Simulation summary

compound, symmetry, system, theory, HSE06 generalized Kohn–Sham gap underlying the G₀W₀ calculation [eV]
cubic KNiCrF6, "F-43m, #216", start: HSE06, DFT (HSE06), 5.32
InCrO3, R-3, start: HSE06, DFT (HSE06), 3.50
Ni2InRuO6, R3, start: HSE06, DFT (HSE06), 1.79